{"compound": "SnTaS3Se", "space_group": "P3m1", "method": "r²SCAN+D3(BJ)", "lowest optical phonon at the zone centre (negative if imaginary) [cm⁻¹]": -67.77}
{"compound": "GaHg2AgS4", "space_group": "I-42m", "system": "(001) biaxial strain, ε = +2%", "method": "PBEsol", "lowest optical phonon at the zone centre (negative if imaginary) [cm⁻¹]": 29.18}
{"compound": "Pd2Zr", "space_group": "Fddd", "method": "PBEsol", "lowest optical phonon at the zone centre (negative if imaginary) [cm⁻¹]": 42.71, "electron-phonon coupling constant λ": 0.198, "electrons' mean free path at 300 K [nm]": 13.81}
{"compound": "Rh2Lu2Sb", "space_group": "Immm", "method": "PBEsol", "lowest optical phonon at the zone centre (negative if imaginary) [cm⁻¹]": 76.60, "electron-phonon coupling constant λ": 0.430, "electrons' mean free path at 300 K [nm]": 5.836}
{"compound": "Mg3Te2Se", "space_group": "Immm", "method": "SevenNet-0 (machine-learned potential)", "lowest optical phonon at the zone centre (negative if imaginary) [cm⁻¹]": 66.75}
{"compound": "cobalt cyanamide (CoCN2)", "space_group": "P6_3/mmc", "system": "(0001) biaxial strain, ε = -2%", "method": "r2SCAN", "lowest optical phonon at the zone centre (negative if imaginary) [cm⁻¹]": 81.81}
{"compound": "CdRh2Zn", "space_group": "Fm-3m", "method": "PET-OMAD-S (machine-learned potential)", "lowest optical phonon at the zone centre (negative if imaginary) [cm⁻¹]": 152.6}
{"compound": "ZnV4C2S", "space_group": "P-6m2", "method": "PBEsol", "lowest optical phonon at the zone centre (negative if imaginary) [cm⁻¹]": 104.9, "resistivity from phonons at 300 K (in the basal plane) [μΩ cm]": 37.67, "resistivity from phonons at 300 K (along c) [μΩ cm]": 46.76, "electron-phonon coupling constant λ": 0.420, "electrons' mean free path at 300 K [nm]": 3.619}
{"compound": "PtSrGe2", "space_group": "R-3m", "method": "PBEsol", "lowest optical phonon at the zone centre (negative if imaginary) [cm⁻¹]": 83.74, "resistivity from phonons at 300 K (in the basal plane) [μΩ cm]": 19.52, "resistivity from phonons at 300 K (along c) [μΩ cm]": 33.13, "electron-phonon coupling constant λ": 0.445, "electrons' mean free path at 300 K [nm]": 8.868}
{"compound": "Sn2ZrS5Se", "space_group": "P3m1", "system": "(0001) biaxial strain, ε = -0.8%", "method": "rVV10", "lowest optical phonon at the zone centre (negative if imaginary) [cm⁻¹]": 21.38}
{"compound": "Al2GaP2Sb", "space_group": "Imm2", "method": "r2SCAN", "lowest optical phonon at the zone centre (negative if imaginary) [cm⁻¹]": 77.60, "mean lattice thermal conductivity at 300 K [W/(m K)]": 28.06, "mean lattice thermal conductivity at 300 K with a single isotope of each element [W/(m K)]": 28.60}
{"compound": "HgBaAsH", "space_group": "P4/nmm", "system": "(001) biaxial strain, ε = -1%", "method": "PET-MAD-S 1.6 (machine-learned potential)", "lowest optical phonon at the zone centre (negative if imaginary) [cm⁻¹]": 37.57}